Simulation summary

With r2SCAN+rVV10, we obtain for tetragonal Ga₂MgTe₄ [I4̄2m] (600 K) a v_median of heat carriers along the axis of largest κ of 1.4 km/s and a median lifetime of phonons carrying heat along the best-conducting direction of 13 ps.
With r2SCAN+rVV10, we obtain for NbCl4 [C2/m] (at 300 K) a median phonon group velocity (heat-carrying modes, minimum-κ direction) of 1.3 km/s and a median phonon lifetime (heat-carrying modes, minimum-κ direction) of 7.8 ps.